Formula  Symmetry  Method  Result
Cu2Cr3NbS8  P222_1, no. 17  r²SCAN  C11 152 GPa; C12 73.4 GPa; C13 64.7 GPa; C22 141 GPa; C23 64.0 GPa; C33 139 GPa
SrZnAl3  I4mm, no. 107  r²SCAN  C11 117 GPa; C12 28.7 GPa; C13 34.9 GPa; C33 124 GPa; C44 59.6 GPa; C66 46.5 GPa
Hf4RhIr3  I4/mmm, no. 139  r²SCAN  C11 259 GPa; C12 136 GPa; C13 169 GPa; C33 239 GPa; C44 54.9 GPa; C66 13.6 GPa
(VO)2F4·3H2O  C2/c, no. 15  r2SCAN+U+rVV10  C46 -0.2 GPa
Sc2Ti2Ge2N  I4/mmm, no. 139  r²SCAN  C11 235 GPa; C12 88.7 GPa; C13 58.4 GPa; C33 240 GPa; C44 54.6 GPa; C66 70.5 GPa
Zr3TiIn  Cmcm  r²SCAN  C11 132 GPa; C12 70.3 GPa; C13 100 GPa; C22 150 GPa; C23 66.5 GPa; C33 138 GPa
GeVMoO6  Pc, no. 7  r2SCAN+U  C11 322 GPa; C12 202 GPa; C13 178 GPa; C22 319 GPa; C23 177 GPa; C33 454 GPa
SrLaAsS  R3m, no. 160  r2SCAN+rVV10 and r2SCAN  C11 110 GPa; C12 32.2 GPa; C13 38.9 GPa; C33 91.3 GPa; C44 45.2 GPa; C14 11.4 GPa
monoclinic Co3Se4  -  r²SCAN  C46 -15.2 GPa
TaNb14Pt  Cmmm  r²SCAN  C11 271 GPa; C12 135 GPa; C13 148 GPa; C22 244 GPa; C23 173 GPa; C33 241 GPa
CaAu8Zn2  C2/m, no. 12  r²SCAN  C44 45.0 GPa; C55 22.4 GPa; C66 54.8 GPa; C15 2.3 GPa; C25 7.0 GPa; C35 5.3 GPa
TmCrO4  I4_122, no. 98  r2SCAN+U  C11 249 GPa; C12 74.1 GPa; C13 97.5 GPa; C33 337 GPa; C44 55.5 GPa; C66 21.4 GPa
Sb8S9  R-3m, no. 166  r2SCAN+rVV10  C11 97.3 GPa; C12 30.1 GPa; C13 20.9 GPa; C33 26.7 GPa; C44 16.5 GPa; C14 -8.8 GPa
Rb2NaScSb2  Ibam, no. 72  r2SCAN+rVV10  C11 39.8 GPa; C12 14.9 GPa; C13 7.5 GPa; C22 33.9 GPa; C23 14.7 GPa; C33 47.1 GPa
Ti2Co2Pt2ZnAl  P-4m2  r²SCAN  C11 322 GPa; C12 82.8 GPa; C13 156 GPa; C33 247 GPa; C44 124 GPa; C66 47.4 GPa
Ca2MgBiSb  Cmc2_1, no. 36  r2SCAN+rVV10  C44 19.3 GPa; C55 32.1 GPa; C66 35.9 GPa
ScWSi  Pnma, no. 62  r²SCAN  C11 279 GPa; C12 123 GPa; C13 89.1 GPa; C22 219 GPa; C23 105 GPa; C33 337 GPa
Pd3PtAl4  R3, no. 146  r²SCAN  C11 275 GPa; C12 121 GPa; C13 126 GPa; C33 284 GPa; C44 80.9 GPa; C14 4.6 GPa
Ba2SrCr2O8  P1, no. 1  r2SCAN+U  C45 1.6 GPa; C46 5.6 GPa; C56 -9.7 GPa
Ba2LaNbO6  C2/m, no. 12  r²SCAN  C44 34.4 GPa; C55 64.0 GPa; C66 28.9 GPa; C15 8.2 GPa; C25 -15.7 GPa; C35 -14.9 GPa
manaksite (KNaMnSi4O10)  -  r2SCAN+U  C11 167 GPa; C12 31.4 GPa; C13 31.7 GPa; C22 48.0 GPa; C23 39.4 GPa; C33 138 GPa
ScAlCO  P6_3mc, no. 186  r²SCAN  C11 362 GPa; C12 83.6 GPa; C13 101 GPa; C33 375 GPa; C44 116 GPa
BaCu2Sb2  P4/nmm, no. 129  r²SCAN  C11 91.8 GPa; C12 50.5 GPa; C13 47.2 GPa; C33 96.9 GPa; C44 32.5 GPa; C66 30.2 GPa
NiIrGa2  P4/mmm, no. 123  r²SCAN  C11 295 GPa; C12 144 GPa; C13 189 GPa; C33 220 GPa; C44 89.6 GPa; C66 81.8 GPa